First-principles data

[DFT (r2SCAN)] trigonal ordered YAgTe1.5Se0.5 (P-3m1, no. 164): calculated band gap = 0.90 eV